Calculated properties

Within HSE, Si<sub>7</sub>P<sub>8</sub> (space group C2/m, no. 12) is found to have a calculated smallest direct gap of 2.11 eV, a density of 1.58 g cm⁻³ and an E<sub>compound</sub> − E<sub>competing</sub> phases of 3 meV atom⁻¹.
Within HSE, C<sub>8</sub>H<sub>10</sub>Cl<sub>2</sub>N<sub>6</sub>Zn (space group C2/c, no. 15) is found to have a calculated smallest direct gap of 3.08 eV and a calculated E<sub>g</sub>^SOC of 3.08 eV.
Within HSE, PuSe<sub>2</sub>IBr (space group P-1, no. 2) is found to have a calculated smallest direct gap of 0.92 eV.
Within HSE, Ba3Ca2Si2N6 (space group C2/c) is found to have a calculated smallest direct gap of 2.77 eV.
Within HSE, triuranium octaoxide (U<sub>3</sub>O<sub>8</sub>) (space group Cmcm, no. 63) is found to have a calculated smallest direct gap of 2.97 eV.
Within r2SCAN+rVV10, C9H10N3O9Sm (space group P-1) (remark: 4f levels left out) is found to have a calculated smallest direct gap of 3.53 eV.
Within HSE, germania (GeO<sub>2</sub>) (space group P6<sub>3</sub>22, no. 182) is found to have a calculated smallest direct gap of 5.46 eV and a calculated E<sub>g</sub>^SOC of 5.35 eV. In experiments on GeO2 (rutile, P42/mnm), the band gap is 4.68 eV and the band gap is 4.6 eV.
SrYAgS<sub>3</sub> (space group P2<sub>1</sub>/m, no. 11) was studied in HSE, where its calculated smallest direct gap equals 1.99 eV and its calculated E<sub>g</sub>^SOC equals 1.96 eV.